F13 K1 Sb4 (I4̄, tetragonal), neutral F vacancy (VF) (site 4 of 4), 36 atoms/cell; DFT-LDA (remark: doubtful); calculated widest gap near the Fermi level: 2.352 eV